Mg2SiO4 (Fd-3m), Al substituting for Si, 1 in 4; DFT-PBEsol; theoretical widest gap near the Fermi level: 4.773 eV; theoretical gap between filled and empty levels: 0.000 eV; vs experiment: undoped Mg2SiO4 (forsterite, Pnma): band gap = 7.8 eV
trigonal ordered CuIn₀.₅Al₀.₅O₂ (P3̄m1), neutral Cu on the In site, 32-atom simulation cell; revPBE+D3(BJ) (remark: doubtful: the moment doesn't fit the electron count, so bands are partly filled on this k-mesh); theoretical widest gap near the Fermi level: 0.546 eV; theoretical gap between filled and empty levels: 0.000 eV